DFT results

[r2SCAN+rVV10] rhombohedral Ta₂CS₂ (R3̄m, #166): monolayer thickness between outermost atomic centers = 5.57 Å, lattice strain on going from bulk to free-standing monolayer = 0.0 %, bulk layer spacing d = 8.58 Å, closest interlayer contact distance = 3.55 Å